Compound & Symmetry & Functional & Cell volume V (Z = 8) [Å³] & Volume per atom [Å³] \\
\hline
Ti2AuZn3 & Fmmm & r²SCAN & 744.5 & 15.51 \\